Calculated properties

CrSnO₄ (space group I4̄m2), (100) face, film thickness 5.7 Å by MACE-MPA-0 (machine-learned potential) -> surface energy 0.76 J m⁻²
SrFe₂AsN (space group Cmcm) by r2SCAN -> bulk modulus B 97 GPa